Calculations on stannite-type Cu2GeHgTe4 with DFT (r2SCAN) yield a lowest zone-center optical phonon frequency (negative if imaginary) of 36.14 cm⁻¹, a mean linear thermal expansivity at 300 K of 9.990 ppm/°C, a Grüneisen γ(300 K) of 1.106, a heat capacity at constant pressure (300 K) of 195.12 J/(mol K) and a S(298.15 K) of 350.16 J/(mol K).
Calculations on AgAlMg2S4 (I-42m) with DFT-PBEsol yield a lowest zone-center optical phonon frequency (negative if imaginary) of 59.61 cm⁻¹, a mean linear thermal expansivity at 300 K of 3.982 ppm/°C, a Grüneisen γ(300 K) of 0.461, a heat capacity at constant pressure (300 K) of 175.52 J/(mol K) and a S(298.15 K) of 229.68 J/(mol K).
With DFT (r2SCAN), we obtain for CoW2 (Fmmm) a lowest zone-center optical phonon frequency (negative if imaginary) of 99.00 cm⁻¹, a mean linear thermal expansivity at 300 K of 6.021 ppm/°C, a Grüneisen γ(300 K) of 1.932, a heat capacity at constant pressure (300 K) of 72.36 J/(mol K) and a S(298.15 K) of 97.68 J/(mol K).
With DFT-PBEsol, we obtain for Au2SbSn (Pm) a lowest zone-center optical phonon frequency (negative if imaginary) of 36.49 cm⁻¹, a mean linear thermal expansivity at 300 K of 16.72 ppm/°C, a Grüneisen γ(300 K) of 2.544, a heat capacity at constant pressure (300 K) of 103.32 J/(mol K) and a S(298.15 K) of 201.60 J/(mol K).
Calculations on GeHfO8Pb2 (Cmm2) with PET-OMAD-S (machine-learned potential) yield a lowest zone-center optical phonon frequency (negative if imaginary) of 66.84 cm⁻¹, a mean linear thermal expansivity at 300 K of 4.852 ppm/°C, a Grüneisen γ(300 K) of 0.924, a heat capacity at constant pressure (300 K) of 237.7 J/(mol K) and a S(298.15 K) of 259.1 J/(mol K).
Calculations on Al4CaRhSi2 (P4/mmm) with DFT-PBEsol yield a lowest zone-center optical phonon frequency (negative if imaginary) of 101.1 cm⁻¹, a mean linear thermal expansivity at 300 K of 10.79 ppm/°C, a Grüneisen γ(300 K) of 1.488, a heat capacity at constant pressure (300 K) of 180.72 J/(mol K) and a S(298.15 K) of 202.56 J/(mol K).
Calculations on Al2GaP3 (C2221) with DFT-PBEsol yield a lowest zone-center optical phonon frequency (negative if imaginary) of 96.50 cm⁻¹, a mean linear thermal expansivity at 300 K of 3.462 ppm/°C, a Grüneisen γ(300 K) of 0.523, a heat capacity at constant pressure (300 K) of 126.36 J/(mol K) and a S(298.15 K) of 137.28 J/(mol K).
Calculations on Ga5P2As2Sb (Imm2) with DFT (r2SCAN) yield a lowest zone-center optical phonon frequency (negative if imaginary) of 53.86 cm⁻¹, a mean linear thermal expansivity at 300 K of 5.410 ppm/°C, a Grüneisen γ(300 K) of 0.717, a heat capacity at constant pressure (300 K) of 228.7 J/(mol K) and a S(298.15 K) of 314.1 J/(mol K).
With DFT-PBEsol, we obtain for Ga2P2Sr (P63/mmc) a lowest zone-center optical phonon frequency (negative if imaginary) of 49.66 cm⁻¹, a mean linear thermal expansivity at 300 K of 9.850 ppm/°C, an α⊥c(300 K) of 8.748 ppm/°C, a linear thermal expansivity along c at 300 K of 12.05 ppm/°C, a Grüneisen γ(300 K) of 1.125 and a heat capacity at constant pressure (300 K) of 115.70 J/(mol K).
Calculations on AsInO4 (Cmcm) with DFT (r2SCAN) yield a lowest zone-center optical phonon frequency (negative if imaginary) of 91.93 cm⁻¹, a mean linear thermal expansivity at 300 K of 6.363 ppm/°C, a Grüneisen γ(300 K) of 0.615, a heat capacity at constant pressure (300 K) of 109.50 J/(mol K) and a S(298.15 K) of 115.08 J/(mol K). Experiment gives AsInO4 (phase not stated) a heat capacity of 119.32 J/(mol K) (298 K).
With DFT-PBEsol, we obtain for OsSSb (P21/c) a lowest zone-center optical phonon frequency (negative if imaginary) of 105.9 cm⁻¹, a mean linear thermal expansivity at 300 K of 5.713 ppm/°C, a Grüneisen γ(300 K) of 1.417, a heat capacity at constant pressure (300 K) of 67.41 J/(mol K) and a S(298.15 K) of 80.55 J/(mol K).
With DFT-PBEsol, we obtain for BiOSr3 (Pm-3m) a lowest zone-center optical phonon frequency (negative if imaginary) of 77.39 cm⁻¹, a mean linear thermal expansivity at 300 K of 21.31 ppm/°C, a Grüneisen γ(300 K) of 1.773, a heat capacity at constant pressure (300 K) of 125.75 J/(mol K) and a S(298.15 K) of 211.15 J/(mol K).
With PET-OMAD-S (machine-learned potential), we obtain for Ga2RhRu (P4/mmm) a lowest zone-center optical phonon frequency (negative if imaginary) of 117.3 cm⁻¹, a mean linear thermal expansivity at 300 K of 11.06 ppm/°C, an α⊥c(300 K) of 11.16 ppm/°C, a linear thermal expansivity along c at 300 K of 10.87 ppm/°C, a Grüneisen γ(300 K) of 2.276 and a heat capacity at constant pressure (300 K) of 96.04 J/(mol K).
With DFT (r2SCAN), we obtain for AsBiCaMgSr (Cmc21) a lowest zone-center optical phonon frequency (negative if imaginary) of 45.41 cm⁻¹, a mean linear thermal expansivity at 300 K of 13.29 ppm/°C, a Grüneisen γ(300 K) of 1.155, a heat capacity at constant pressure (300 K) of 120.95 J/(mol K) and a S(298.15 K) of 193.90 J/(mol K).
Calculations on As2Mo (C2/m) (initialized in the C2/m phase) with DFT (r2SCAN) yield a lowest zone-center optical phonon frequency (negative if imaginary) of 141.7 cm⁻¹, a mean linear thermal expansivity at 300 K of 8.177 ppm/°C, a Grüneisen γ(300 K) of 1.602, a heat capacity at constant pressure (300 K) of 70.98 J/(mol K) and a S(298.15 K) of 87.90 J/(mol K).
With DFT (r2SCAN), we obtain for Fe2Si2Y (I4/mmm) a lowest zone-center optical phonon frequency (negative if imaginary) of 155.7 cm⁻¹, a mean linear thermal expansivity at 300 K of 7.677 ppm/°C, a Grüneisen γ(300 K) of 1.384, a heat capacity at constant pressure (300 K) of 110.70 J/(mol K) and a S(298.15 K) of 118.55 J/(mol K).
Calculations on HfZrGe2 (P4/mmm) with DFT-PBEsol yield a lowest zone-center optical phonon frequency (negative if imaginary) of 83.04 cm⁻¹, a mean linear thermal expansivity at 300 K of 8.140 ppm/°C, an α⊥c(300 K) of 8.165 ppm/°C, a linear thermal expansivity along c at 300 K of 8.088 ppm/°C, a Grüneisen γ(300 K) of 1.498 and a heat capacity at constant pressure (300 K) of 95.60 J/(mol K).
With PET-OMAD-S (machine-learned potential), we obtain for Zr2PtIrSi2 (Pmn21) a lowest zone-center optical phonon frequency (negative if imaginary) of 87.44 cm⁻¹, a mean linear thermal expansivity at 300 K of 8.235 ppm/°C, a Grüneisen γ(300 K) of 1.941, a heat capacity at constant pressure (300 K) of 137.52 J/(mol K) and a S(298.15 K) of 177.42 J/(mol K).
Calculations on HgInPSe (R3m) with DFT (r2SCAN) yield a lowest zone-center optical phonon frequency (negative if imaginary) of 29.20 cm⁻¹, a mean linear thermal expansivity at 300 K of 5.588 ppm/°C, a Grüneisen γ(300 K) of 0.687, a heat capacity at constant pressure (300 K) of 94.08 J/(mol K) and a S(298.15 K) of 162.36 J/(mol K).
Calculations on Al2RuTi (P4/mmm) with PET-OMAD-S (machine-learned potential) yield a lowest zone-center optical phonon frequency (negative if imaginary) of 164.8 cm⁻¹, a mean linear thermal expansivity at 300 K of 8.754 ppm/°C, a Grüneisen γ(300 K) of 1.363, a heat capacity at constant pressure (300 K) of 89.96 J/(mol K) and a S(298.15 K) of 102.20 J/(mol K).
Calculations on Hf2NbAlC4 (Pmmm) with PET-OMAD-S (machine-learned potential) yield a lowest zone-center optical phonon frequency (negative if imaginary) of 104.1 cm⁻¹, a mean linear thermal expansivity at 300 K of 7.737 ppm/°C, a Grüneisen γ(300 K) of 1.982, a heat capacity at constant pressure (300 K) of 153.04 J/(mol K) and a S(298.15 K) of 152.96 J/(mol K).
With DFT (r2SCAN), we obtain for scheelite-type O4VY a lowest zone-center optical phonon frequency (negative if imaginary) of 153.4 cm⁻¹, a mean linear thermal expansivity at 300 K of 6.311 ppm/°C, a Grüneisen γ(300 K) of 1.132, a heat capacity at constant pressure (300 K) of 111.00 J/(mol K) and a S(298.15 K) of 106.56 J/(mol K). Experimentally, O4VY (I41/amd) has a linear thermal expansion coefficient of 7.3 10⁻⁶/K and a heat capacity of 104 J/(mol K) (single crystal, 300 K).
With PET-OMAD-S (machine-learned potential), we obtain for Ca2MgTe3 (P-3m1) a lowest zone-center optical phonon frequency (negative if imaginary) of 67.08 cm⁻¹, a mean linear thermal expansivity at 300 K of 17.50 ppm/°C, an α⊥c(300 K) of 23.01 ppm/°C, a linear thermal expansivity along c at 300 K of 6.465 ppm/°C, a Grüneisen γ(300 K) of 1.635 and a heat capacity at constant pressure (300 K) of 148.08 J/(mol K).
With PET-OMAD-S (machine-learned potential), we obtain for Rb2HgSnTe4 (I-42m) a lowest zone-center optical phonon frequency (negative if imaginary) of 25.30 cm⁻¹, a mean linear thermal expansivity at 300 K of 33.63 ppm/°C, an α⊥c(300 K) of 27.79 ppm/°C, a linear thermal expansivity along c at 300 K of 45.30 ppm/°C, a Grüneisen γ(300 K) of 1.369 and a heat capacity at constant pressure (300 K) of 204.32 J/(mol K).
With PET-OMAD-S (machine-learned potential), we obtain for C3Hf2NTa2 (Pmmm) a lowest zone-center optical phonon frequency (negative if imaginary) of 108.9 cm⁻¹, a mean linear thermal expansivity at 300 K of 5.924 ppm/°C, a Grüneisen γ(300 K) of 1.722, a heat capacity at constant pressure (300 K) of 151.92 J/(mol K) and a S(298.15 K) of 169.28 J/(mol K).
With DFT-PBEsol, we obtain for CrB-type BNi a lowest zone-center optical phonon frequency (negative if imaginary) of 206.3 cm⁻¹, a mean linear thermal expansivity at 300 K of 8.490 ppm/°C, a Grüneisen γ(300 K) of 1.810, a heat capacity at constant pressure (300 K) of 37.88 J/(mol K) and a S(298.15 K) of 34.46 J/(mol K). In the lab, it shows a heat capacity of 34.63 J/(mol K) (298.15 K) and a standard entropy of 30.1 J/(mol K) (298 K).
Calculations on AlAsPTl (R3m) with PET-OMAD-S (machine-learned potential) yield a lowest zone-center optical phonon frequency (negative if imaginary) of 45.91 cm⁻¹, a mean linear thermal expansivity at 300 K of 5.006 ppm/°C, an α⊥c(300 K) of 1.588 ppm/°C, a linear thermal expansivity along c at 300 K of 11.84 ppm/°C, a Grüneisen γ(300 K) of 0.603 and a heat capacity at constant pressure (300 K) of 90.72 J/(mol K).
Calculations on PdSi (P213) with PET-OMAD-S (machine-learned potential) yield a lowest zone-center optical phonon frequency (negative if imaginary) of 85.53 cm⁻¹, a mean linear thermal expansivity at 300 K of 14.98 ppm/°C, a Grüneisen γ(300 K) of 2.756, a heat capacity at constant pressure (300 K) of 48.12 J/(mol K) and a S(298.15 K) of 65.48 J/(mol K). Experiment gives PdSi (Pnma) a linear thermal expansion coefficient of 16 10⁻⁶/K.
Calculations on FeB-type CuLa with PET-OMAD-S (machine-learned potential) (remark: doubtful: it relaxed to a cell whose proportions differ from the given one's by over 8%) yield a lowest zone-center optical phonon frequency (negative if imaginary) of 46.53 cm⁻¹, a mean linear thermal expansivity at 300 K of 10.33 ppm/°C, a Grüneisen γ(300 K) of 1.034, a heat capacity at constant pressure (300 K) of 49.02 J/(mol K) and a S(298.15 K) of 91.32 J/(mol K).
With PET-OMAD-S (machine-learned potential), we obtain for GeO8Si2Sn (Immm) a lowest zone-center optical phonon frequency (negative if imaginary) of 129.1 cm⁻¹, a mean linear thermal expansivity at 300 K of 5.037 ppm/°C, a Grüneisen γ(300 K) of 1.225, a heat capacity at constant pressure (300 K) of 199.6 J/(mol K) and a S(298.15 K) of 152.9 J/(mol K).
Calculations on CdPbPAs (I212121) with DFT-PBEsol yield a lowest zone-center optical phonon frequency (negative if imaginary) of 40.29 cm⁻¹, a mean linear thermal expansivity at 300 K of 4.397 ppm/°C, a Grüneisen γ(300 K) of 0.496, a heat capacity at constant pressure (300 K) of 94.40 J/(mol K) and a S(298.15 K) of 160.60 J/(mol K).
Calculations on Al4C2SSe (I-4) with DFT-PBEsol yield a lowest zone-center optical phonon frequency (negative if imaginary) of 157.3 cm⁻¹, an average high-frequency dielectric constant of 7.085, a mean linear thermal expansivity at 300 K of 4.676 ppm/°C, a Grüneisen γ(300 K) of 0.789, a heat capacity at constant pressure (300 K) of 151.04 J/(mol K) and a S(298.15 K) of 144.32 J/(mol K).